Calculated properties

Task: estimate the r2SCAN result for Co₂TaHf (space group Cmcm).
Answer: product of resistivity and electron mean free path along the least favourable axis 18.2 ×10⁻¹⁶ Ω m² and degree of spin polarization of the current 16 %

Q: What does r2SCAN+rVV10 shifted to the HSE06 gap give for UPm₆S₁₂ (space group R3̄) (remark: 4f levels left out)?
A: The calculated onset energy in excess of the band gap E_g is 0.36 eV, the direct absorption onset at α = 10 μm⁻¹ is 2.80 eV, the direct contribution to the absorption coefficient at 589 nm is 0.49 per μm and the ideal solar cell efficiency η (thickness L = 0.5 μm, direct absorption) is 15.1 %.

Q: What does r2SCAN give for CoMnTi₆ (space group I4/mmm) (4.5 GPa)?
A: The a-axis lattice constant is 4.176 Å, the c lattice constant is 13.37 Å, the crystallographic density D_x is 5.712 g/cm³, the mean nearest-neighbor separation is 2.606 Å, the distance from manganese to the closest atom in its first coordination shell is 2.544 Å and the maximum distance from Mn to its first-shell neighbors is 2.544 Å.

Task: estimate the r2SCAN result for Ag4Zn (space group R-3m).
Answer: unscreened free-carrier plasma energy ħω_p 8.66 eV, lowest bare plasma energy over all polarisations 8.60 eV, lowest plasmon energy 7.44 eV, −ε_1/ε_2 at 633 nm 3.5, solar-weighted absorptance of an optically thick sample 12 % and fraction of daylight transmitted by a 10-nm-thick film 41 %

Task: estimate the r2SCAN+rVV10 result for PaY₃Tl₄Te₈ (space group R3̄m).
Answer: Fermi-level DOS projected onto Tl 6s orbitals (per eV per Tl atom) 0.001, Fermi-level DOS projected onto Tl 6p orbitals (per eV per Tl atom) 0.017, Fermi-level DOS projected onto Y 4d orbitals (per eV per Y atom) 0.25, Fermi-level DOS projected onto Pa 6d orbitals (per eV per Pa atom) 0.33, Fermi-level DOS projected onto Pa 5f orbitals (per eV per Pa atom) 1.38 and Fermi-level DOS projected onto Te 5s orbitals (per eV per Te atom) 0.002

Task: estimate the r2SCAN result for Pd₄HfMg₃ (space group I4/mmm).
Answer: reflection dip wavelength λ_dip 430 nm and R_min at the reflectivity dip 38 %

Q: What does r2SCAN shifted to the HSE06 gap give for K2PtIn2O6 (space group C2/m)?
A: The direct absorption onset at α = 1 μm⁻¹ is 4.20 eV, the calculated onset energy in excess of the band gap E_g is 0.42 eV, the direct absorption onset at α = 10 μm⁻¹ is 4.42 eV, the direct contribution to the absorption coefficient at 589 nm is 0.00 per μm and the ideal solar cell efficiency η (thickness L = 0.5 μm, direct absorption) is 0.0 %.

Task: estimate the r2SCAN+U result for CoAgCaF₆ (space group Pc).
Answer: enthalpy of formation -2.64 eV/atom

Task: estimate the r2SCAN result for Al₃Hf₂Sc₃ (space group Immm).
Answer: lightness in the CIE L*a*b* color space 80, redness (a*) -2, b* 1 and CIELAB chroma 2

Task: estimate the MACE-MPA-0 (machine-learned potential) result for VRuAgZn (space group F-43m) (remark: doubtful: the cell is unstable against strain in DFT).
Answer: polycrystalline longitudinal elastic wave velocity v_l 4.391 km s⁻¹, polycrystalline transverse sound velocity 1.454 km s⁻¹ and Debye temperature from elastic constants 201.8 K

Q: What does SG4 give for Ga₅MoSc₂ (space group I4mm) (remark: doubtful: it includes the strain energy of another functional's geometry)?
A: The enthalpy of formation is -0.46 eV/atom.

Q: What does r2SCAN give for Hf₈C₄ON₃ (space group R3̄m)?
A: The real dielectric function ε_1(633 nm) is -6.9 and the dielectric loss factor ε″ at 633 nm wavelength is 5.5.

Task: estimate the r2SCAN+rVV10 result for BiK₃S₃(1 0 0) (space group P2₁3).
Answer: VBM depth below vacuum 4.40 eV

Task: estimate the r2SCAN result for AgCu₄La (space group F4̄3m).
Answer: Fermi-level DOS projected onto La 5d orbitals (per eV per La atom) 0.77, Fermi-level DOS projected onto La 4f orbitals (per eV per La atom) 0.083, Fermi-level DOS projected onto Cu 3d orbitals (per eV per Cu atom) 0.12 and Fermi-level DOS projected onto Ag 4d orbitals (per eV per Ag atom) 0.025

Task: estimate the r2SCAN+U result for the (110) surface of CoNb2O6 (space group Pbcn) (ending in O over O and CoNb).
Answer: m_loc of the uppermost Co sites 2.52 μB

Q: What does r2SCAN give for AlAg₃ (space group Imm2)?
A: The unscreened free-carrier plasma energy ħω_p is 7.53 eV, the lowest bare plasma energy over all polarisations is 7.29 eV, the −ε_1/ε_2 at 633 nm is 1.1, the solar-weighted absorptance of an optically thick sample is 25 %, the fraction of daylight transmitted by a 10-nm-thick film is 30 % and the width of the energy range where the principal components of Re ε differ in sign is 0.00 eV.

Q: What does HSE06 give for gadolinium at the mercury position in Hg₂AsO₄F (space group C2/c) (Wyckoff site 8f, x = 0.05, y = 0.25, z = 0.49) (remark: 4f levels left out)?
A: The (+1/0) CTL above the VBM is 2.18 eV and the (+1/0) CTL below the CBM is 0.03 eV.

Q: What does LAK give for the (11-20) surface of Li2S (space group P63/mmc) (3.9 Å film)?
A: The VBM depth below vacuum is 4.98 eV.

Task: estimate the HSE06 result for NiTl₂Li₃O₆ (space group C2/m).
Answer: max abs(m) in Ni atomic spheres 0.89 μB

Task: estimate the r2SCAN+rVV10 result for Si₂₆.₇Ba₇.₆Y₃.₈O₅₁.₉N₉.₉ glass (remark: a learned potential made the glass).
Answer: average Ba Born effective charge Z* 2.67 e, average N Born effective charge Z* -2.18 e, average O Born effective charge Z* -1.86 e, average Si Born effective charge Z* 3.14 e and average Y Born effective charge Z* 3.58 e

Q: What does r2SCAN give for a neutral cadmium-on-aluminum antisite in Al₆Cd₄O₁₂S (space group I4̄3m) (46-atom supercell, elemental reference states) (remark: doubtful)?
A: The defect formation energy is 8.50 eV.

Task: estimate the HSE06+SOC result for electrons in K(HF)(H2PO4) (space group P21/c).
Answer: maximum power factor per unit relaxation time (PF/τ) at 300 K 3.0 ×10¹⁰ W/(m K² s), maximum power factor per unit relaxation time (PF/τ) at 600 K 8.5 ×10¹⁰ W/(m K² s) and maximum power factor per unit relaxation time (PF/τ) at 900 K 16 ×10¹⁰ W/(m K² s)

Task: estimate the r2SCAN+rVV10 result for SnCuAuMg (space group F4̄3m).
Answer: average volume per atom 17.5 Å³/atom

Q: What does r2SCAN+rVV10 give for I4/mmm In(110) on Pnnm Bi2O2S(021) (remark: this method failed a lab check: work of separation)?
A: The separation work is 0.67 J/m².

Task: estimate the r2SCAN with HSE06 band edges result for holmium at the zirconium position in scheelite zirconium germanate (under the most favorable growth conditions for the defect) (remark: further charges may be stable).
Answer: defect formation energy with E_F halfway between the VBM and CBM 0.09 eV

Task: estimate the r2SCAN with HSE06 band edges result for oxygen at the fluorine position in Sr₂BN₂F (space group Pnma) (remark: further charges may be stable).
Answer: zero-phonon line (ZPL) for electron capture at q = 0 3.13 eV, structural relaxation energy after a defect of charge 0 captures an electron 0.61 eV, mean phonon energy of the q → q − 1 electron-capture transition with q = 0 51 meV, Huang–Rhys factor (lower bound) for electron capture in the 0 charge state 11.9, classical electron capture barrier for charge state 0 2.61 eV and emission maximum assuming radiative electron capture by a center of charge 0 2.52 eV

Task: estimate the r2SCAN result for BeZnSi2As4 (space group I-4).
Answer: bulk modulus K 80 GPa

Task: estimate the r2SCAN result for Au₃Zr₂Sc (space group Cmmm).
Answer: spontaneous magnetization 0.13 T and spin polarization ratio at the Fermi level 13 %

Q: What does r2SCAN+U+rVV10 give for Mn₂Cs₂Cl₇ (space group Cmmm)?
A: The net spin moment is 0.00 μB per atom.

Task: estimate the r2SCAN result for Rh₇Hf₄Ge₆ (space group Im3̄m).
Answer: reflectance at 450 nm 52 %, reflectance at 550 nm 52 %, reflectance at 633 nm 58 % and reflectance at 650 nm 59 %

Q: What does HSE06 give for GaCrF5 (space group Immm)?
A: The calculated VBM–CBM gap is 3.66 eV.

Task: estimate the PBEsol result for Ni₄Pt₈VTa₃ (space group I222).
Answer: calculated VBM–CBM gap 0.00 eV